r²SCAN predicts that Os$_2$TaLu (No. 225) has a density ρ of 18.11 g/cc, an E$_{coh}$ per atom of 7.56 eV per atom and a total DOS at the Fermi energy of 0.11 per eV per atom.
r²SCAN gives OsLu$_3$ (No. 62) a density ρ of 12.20 g/cc, an E$_{hull}$ (compound itself excluded from the hull) of -26 meV per atom, an E$_{coh}$ per atom of 5.59 eV per atom and a total DOS at the Fermi energy of 0.61 per eV per atom.
r²SCAN gives LiLuO2 (R-3m) a density ρ of 7.65 g/cc and an E$_{hull}$ (compound itself excluded from the hull) of 76 meV per atom.
r²SCAN gives GdK$_5$O$_4$ (No. 59) a density ρ of 3.10 g/cc, an E$_{hull}$ (compound itself excluded from the hull) of 19 meV per atom and an E$_{coh}$ per atom of 3.81 eV per atom.